Simulation summary

| Formula | Space group | Method | Average Bader charge of Cs [e] | Average Bader charge of Y [e] | Average Bader charge of Co [e] | Average Bader charge of Cl [e] |
|---|---|---|---|---|---|---|
| CoYCsCl6 | C2, No. 5 | r2SCAN+U+rVV10 | 0.90 | 2.19 | 1.29 | -0.73 |